Calculated properties

At the PBEsol level, Ti6ZnSn [P4/mmm] (-1% uniaxial strain along [001]) shows a N(E) within ~0.4 eV of E_F of 1.287 states/eV per atom, an energy difference ΔE with respect to the unstrained lattice of 0.535 meV/atom and an axial stress under uniaxial loading (tensile positive) of -0.733 GPa. According to BLYP, substitutional Cr in bcc columbium (substitution level 1/32) has a N(E) within ~0.4 eV of E_F of 1.415 states/eV per atom. According to WC, AgCuAuI2Br2 [P-4] (superlattice period 2 + 2) has a N(E) within ~0.4 eV of E_F of 0.710 states/eV per atom. According to HSE06, Ti replacing Nb in NbWCo4 [P-3m1] (substitution level 1/6) has a N(E) within ~0.4 eV of E_F of 0.830 states/eV per atom. According to r2SCAN+rVV10, Ni replacing Pd (next to 1 Te) in Pd13Te3 [Fd-3m] (substitution level 1/26) has a N(E) within ~0.4 eV of E_F of 0.592 states/eV per atom. According to BEEF-vdW, HfTa5Ir10 [P2/m] has a N(E) within ~0.4 eV of E_F of 0.612 states/eV per atom. According to PBEsol, Nb4Rh4As3P [Pm] has a N(E) within ~0.4 eV of E_F of 0.665 states/eV per atom, a VRH shear modulus G of 81.11 GPa, a VRH-averaged elastic modulus E of 217.9 GPa, a maximum phonon frequency at Γ (simulation cell) of 381.1 cm^-1, an enthalpy of mixing ΔH_mix from the Pnma end members NbRhP and NbRhAs of 1.353 meV/atom and a Poisson's ratio (Voigt–Reuss–Hill average) of 0.343. At the HSE06 level, a neutral S vacancy (next to 5 Cd and 1 Sn) in Cd3SnS4 [P4/mmm] (supercell of 32 atoms) shows a N(E) within ~0.4 eV of E_F of 0.099 states/eV per atom. At the MS-B86bl level, In5GaAlAs7 [R3m] shows a N(E) within ~0.4 eV of E_F of 0.466 states/eV per atom. According to PBEsol, Fe5CoAl2 [Pbam] (lattice fixed to that of Fe5CoGa2) (remark: doubtful: two programs disagree under PBEsol) has a N(E) within ~0.4 eV of E_F of 0.835 states/eV per atom. According to GFN1-xTB (tight binding), PbSi6C2Ge5 [R3m] has a N(E) within ~0.4 eV of E_F of 0.106 states/eV per atom. According to PBEsol, Pt replacing Ag in AgTaS3 [Cmcm] (substitution level 1/6) has a N(E) within ~0.4 eV of E_F of 0.208 states/eV per atom.